First-principles data

Task: estimate the LDA result for a (11-20)-oriented film of CuCoS2 (~12 Å thick, indexed on the ordered crystal's axes, outermost Co replaced by Zn).
Answer: electron work function 5.30 eV

Q: What does r2SCAN give for La3NiIr2Zn3(0001) (P-62m) (outermost layer La3Ni, subsurface Ir2Zn3)?
A: The electron work function is 2.74 eV.

Q: What does r2SCAN give for Th2PbC(10-11) (R-3m)?
A: The electron work function is 2.95 eV.

Q: What does r2SCAN+SOC give for the (100) surface of WRh3 (I4/mmm) (9.5 Å film)?
A: The electron work function is 4.85 eV.

Q: What does r2SCAN give for Zr3P(110) (P4_2/n)?
A: The electron work function is 3.09 eV.

Task: estimate the r2SCAN result for Mn3PtN antiperovskite(100) (outermost layer Mn2N, subsurface MnPt).
Answer: electron work function 3.75 eV

Q: What does r2SCAN give for L12 NbRh3(110) (outermost layer half a layer of Rh, subsurface NbRh)?
A: The electron work function is 4.25 eV.

Q: What does r2SCAN give for TmCo4B(10-11) (P6/mmm) (outermost layer Tm, subsurface Co)?
A: The electron work function is 3.39 eV.

Q: What does PBEsol give for a (111)-oriented film of Mn8N (about 8 Å thick, with nickel in place of the outermost manganese)?
A: The electron work function is 5.20 eV.

Task: estimate the r2SCAN result for the (010) surface of BaPd4Sb3 (Cmcm).
Answer: electron work function 4.53 eV

Task: estimate the r2SCAN result for Pd5AgP(001) (P4/mmm) (outermost layer 2 Pd, subsurface P).
Answer: electron work function 5.00 eV

Q: What does r2SCAN give for the (31-1) surface of V8GaC4 (C2/m)?
A: The electron work function is 4.08 eV.

Q: What does r2SCAN+rVV10 give for the (201) surface of CoS2 (Pa-3)?
A: The electron work function is 5.18 eV.

Task: estimate the r2SCAN result for Sn4Ge(015) (Imma).
Answer: electron work function 4.62 eV

Q: What does r2SCAN give for CoIr3(001) (I4/mmm) (outermost layer CoIr, subsurface 2 Ir)?
A: The electron work function is 5.22 eV.

Task: estimate the HSE06 result for ZrTi3Ge2(100) (I4mm) (7.4 Å thin film).
Answer: electron work function 3.80 eV

Task: estimate the r2SCAN result for CaLa5In3(10-11) (P-62m) (outermost layer half a layer of LaIn, subsurface La).
Answer: electron work function 2.94 eV

Task: estimate the r2SCAN result for the (310) surface of MgMo2Si2 (P4/mbm).
Answer: electron work function 4.17 eV

Task: estimate the r2SCAN result for Sc2TiB4O(01-18) (R-3m).
Answer: electron work function 3.49 eV

Q: What does WC give for Mn2NiAl3(110) (P4/mmm) (3.9 Å thin film)?
A: The electron work function is 4.24 eV.

Q: What does r2SCAN+rVV10 give for Ba3GeO(010) (Pnma) (outermost layer half a layer of Ba, subsurface O)?
A: The electron work function is 1.93 eV.

Task: estimate the r2SCAN result for the (11-20) surface of Ti2Cr2C3N (R-3m) (5.9 Å film).
Answer: electron work function 4.00 eV

Q: What does r2SCAN give for LaNiN(101) (P4_2/mmc) (ISPIN = 1)?
A: The electron work function is 2.27 eV.

Q: What does r2SCAN give for C15 CaPd2(100) (Fd-3m) (outermost layer half a layer of Pd, subsurface Ca)?
A: The electron work function is 3.52 eV.